| compound | space group | case | theory | remark | energy of formation [eV per atom] | lab value |
|---|---|---|---|---|---|---|
| CuAlTeS | Cc | - | r2SCAN | - | -0.65 | - |
| Cs2La2Te3S | P3m1 | - | r2SCAN+rVV10 | - | -1.85 | - |
| Sr2Pt4AuGe3 | P-4m2 | - | r2SCAN | - | -0.76 | - |
| Y3Pt4 | R-3 | - | r2SCAN | - | -1.30 | - |
| BaPdCuGe2 | I-4m2 | - | r2SCAN | - | -0.50 | - |
| Sn2GeI6 | Fddd | - | r2SCAN+rVV10 | - | -0.43 | - |
| lanthanum copper nickel oxide La2CuNiO5 | C2/m | - | r2SCAN+U | - | -2.52 | - |
| potassium cuprate(III) | Cmcm | - | r2SCAN | - | -1.16 | - |
| Ca2Cu(PO4)2 | P-1 | - | r2SCAN | - | -2.66 | - |
| Mn2SnSiO6 | P-1 | - | r2SCAN+U+rVV10 | - | -2.29 | - |
| L10 VRh | - | - | r2SCAN+rVV10 | - | -0.40 | - |
| cesium terbium silver selenide CsTb2Ag3Se5 | Cmcm | - | r2SCAN+rVV10 | - | -1.33 | - |
| YLuRu4Ge2Si2 | Amm2 | - | r2SCAN | - | -0.82 | - |
| Pd2RhAl3 | P-3m1 | - | PBEsol | - | -0.93 | - |
| CsRbNiO2 | Cmcm | - | BEEF-vdW | - | -1.22 | - |
| TaMoNiAl9 intermetallic | R3 | - | rMS-RPBEl | doubtful: it includes the strain energy of another functional's geometry | -0.20 | - |
| Mg4RhPd intermetallic | P4/nbm | - | r2SCAN | - | -0.47 | - |
| cesium magnesium iodide | P63/mmc | - | r2SCAN+rVV10 | - | -1.48 | - |
| Sc4CoZn | F-43m | - | r2SCAN | - | -0.22 | - |
| Sn3Pb5S2Se4Te2 | I4/mmm | - | PBEsol | - | -0.43 | - |
| Sn2SBr2 | R-3m | - | r2SCAN+rVV10 | - | -0.77 | - |
| LiVP2Se6 | C2 | - | r2SCAN+rVV10 | - | -0.59 | - |
| MnLi5 intermetallic | Cmmm | - | MS-B86bl | not the ground state; doubtful: it includes the strain energy of another functional's geometry | 0.14 | - |
| MgTiRhGa | F-43m | - | PET-OMAD-S+D3(BJ) (machine-learned potential) | - | -0.55 | - |
| Cu4ScIn3Si4S16 | P-4 | - | r2SCAN | - | -0.80 | - |
| Mn6GaAl intermetallic | P4/mmm | - | r2SCAN | - | -0.14 | - |
| fluorite-type tin dioxide | Fm-3m | - | rev-vdW-DF2 | - | -1.61 | SnO2 (tetragonal, P42/mnm): formation enthalpy = -580.7 kJ/mol, or -2.006 eV/atom (298 K) |
| PdCuTe2Se2 | P2 | 4:4 superlattice | PBEsol | - | -0.19 | - |
| nickel indium antimonide Ni4InSb | F-43m | - | WC | doubtful: it includes the strain energy of another functional's geometry | 0.00 | - |
| SnGe3STeSe2 | Amm2 | - | PBEsol | doubtful: the cell's symmetry or starting geometry may have kept it from a lower structure | -0.24 | - |
| LiNpSb2O8 | Cmmm | - | r2SCAN | - | -2.13 | - |
| Mg3Si6P8 | P4332 | - | r2SCAN | - | -0.41 | - |